[r2SCANh] Zn16Al15Ge2As15S16 (R3m): calculated band gap with spin-orbit coupling = 1.85 eV, density = 3.94 g/cm³, energy above competing phases = 37 meV/atom
[DFT (r2SCAN)] Zr6ZnSn2 (P-62m): calculated band gap with spin-orbit coupling = 0.00 eV
[DFT (r2SCAN)] Nb6Mo5Ir (Immm): calculated band gap with spin-orbit coupling = 0.00 eV
[r2SCAN+rVV10] rhombohedral K4PaU3Se8 (No. 166): calculated band gap with spin-orbit coupling = 0.00 eV
[r2SCAN+rVV10] monoclinic RaAs3 (No. 12): calculated band gap with spin-orbit coupling = 0.00 eV
[DFT (r2SCAN)] tetragonal Y2TiPt3Ge4 (No. 115): calculated band gap with spin-orbit coupling = 0.00 eV
[hybrid DFT (HSE06)] Ca7Sn3N2 (Cmmm): calculated band gap with spin-orbit coupling = 0.00 eV
[r2SCAN+rVV10] tetragonal IrOCl3 (No. 136): calculated band gap with spin-orbit coupling = 0.00 eV